thallium antimony sulfide (space group R3, #146) | r²SCAN+rVV10 | volume of the conventional unit cell (hexagonal axes, Z = 12) 1264 Å³ | volume per atom 26.33 Å³
Cd3Zn3S2Te4 (space group P3m1) | PET-OMat-S (machine-learned potential) | unit cell volume (12 atoms) 354.4 Å³
GaScO3 (space group P63/mmc, #194) | DFT-PBE | cell volume (10 atoms) 113.8 Å³
HgCu2SiS4 (space group I-42m, #121) | PBEsol+D3 | unit-cell volume 298.3 Å³ | number of formula units Z 2
ordered Sn0.5Ge0.5O2 (space group Cmmm, #65) | DFT-PBEsol | unit cell volume 129.4 Å³ | number of atoms in the cell 12
SnTi3O8 (space group C222, #21) | SCAN+rVV10 | unit cell volume (Z = 2) 287.8 Å³ | volume per atom 11.99 Å³
Ga2AlCd3Sb3Te3 (space group Cm, #8) | DFT-PBEsol | unit-cell volume (Z = 2) 749.9 Å³
ordered Zr0.5Ti0.5NiAuAl (space group P3m1, #156) | DFT-r2SCAN | unit-cell volume (8 atoms) 126.6 Å³
PaS3O12 (space group P63/m, #176) | DFT-r2SCAN | conventional cell volume (Z = 2) 429.4 Å³ | volume per atom 13.42 Å³
Co4HfP2 (space group P42/mnm, #136) | DFT-r2SCAN | volume of the conventional unit cell (14 atoms) 165.6 Å³
InCu2Ba (space group R-3m, #166) | PET-OMat-S (machine-learned potential) | cell volume V (hexagonal axes, 12 atoms) 304.0 Å³
ordered In0.25Ga0.75Se (space group Pm-3m, #221) | DFT-r2SCAN | cell volume V (8 atoms) 174.6 Å³ | volume per atom 21.83 Å³
ordered Sc0.5Ga0.5N (space group P4/mmm, #123) | DFT-PBEsol | cell volume 42.15 Å³ | number of atoms in the cell 4 | volume per atom 10.54 Å³
AlB2Sb3 (space group P63mc, #186) | MS-B86bl | unit cell volume (12 atoms) 262.3 Å³
Zn2Ta (space group Fd-3m, #227) | r²SCAN+rVV10 | cell volume 345.2 Å³ | number of atoms in the cell 24
MgBaPH (space group P3m1, #156) | PET-MAD-S 1.6 (machine-learned potential) | unit-cell volume (Z = 1) 85.76 Å³
CuGeAsSe (space group Pmn21, #31) | DFT-HSE06 | volume of the conventional unit cell (8 atoms) 175.8 Å³
Sc5B6 (space group R-3m) | DFT-r2SCAN | volume of the unit cell (hexagonal axes) 418.8 Å³ | number of atoms in the cell 33
ordered MnRu2Sb0.25As0.75 (space group Pm-3m, #221) | MACE-MPA-0 (machine-learned potential) | cell volume 226.4 Å³ | number of atoms in the cell 16
Cu3Mg4Ge (space group C2/m, #12) | DFT-r2SCAN | unit-cell volume (Z = 2) 255.2 Å³
rhombohedral lanthanum oxyfluoride (space group R-3m, #166) | r²SCAN+rVV10 | unit cell volume (hexagonal axes) 284.0 Å³ | number of atoms in the cell 18
In4Sn3Bi2 (space group C2/m) | r²SCAN+rVV10 | unit-cell volume (Z = 2) 513.7 Å³
cubic perovskite cesium cadmium bromide (space group Pm-3m, #221) | DFT-r2SCAN | volume of the unit cell 170.5 Å³ | number of atoms in the cell 5
GaBNP (space group P-6m2) | optB86b-vdW | volume of the unit cell 62.93 Å³ | number of atoms in the cell 4